| Crystal | Symmetry | Method | Remark | Result |
|---|---|---|---|---|
| NaAgO2 | C2/m, monoclinic | MACE-MPA-0 (machine-learned potential) | - | volume of the conventional unit cell (8 atoms) 109.7 Å³; volume per atom 13.72 Å³ |
| AgSb2AlTe5 | P3m1, trigonal | DFT-LDA | - | volume of the conventional unit cell 248.5 Å³; number of formula units Z 1 |
| Sr2ZrTiO6 | Amm2, orthorhombic | GGA-PBE | - | volume of the conventional unit cell 273.5 Å³; number of atoms in the cell 20 |
| CoAlCrBSe6 | C2/m, monoclinic | r2SCAN+rVV10 | - | volume of the conventional unit cell 760.8 Å³; number of atoms in the cell 40 |
| Ba2ZnSb2 | Ibam, orthorhombic | r²SCAN | - | volume of the conventional unit cell 723.6 Å³; number of formula units Z 4; volume per atom 36.18 Å³ |
| Mg2ZnCd3Se4Te2 | Cm, monoclinic | MACE-MPA-0 (machine-learned potential) | - | volume of the conventional unit cell 722.6 Å³; number of atoms in the cell 24 |
| Pd3InC | Pm-3m, cubic | HSE | - | volume of the conventional unit cell 71.91 Å³; number of atoms in the cell 5 |
| Sc2AuSi3 | P-6m2, hexagonal | PET-MAD-S 1.6 (machine-learned potential) | doubtful: it relaxed to a cell whose proportions differ from the given one's by over 8% | volume of the conventional unit cell (Z = 1) 105.8 Å³ |